Simulation summary

Sc3PtAg2 (space group Cmmm) by r²SCAN -> spectral position of the reflectivity minimum 480 nm, R_min at the reflectivity dip 28 %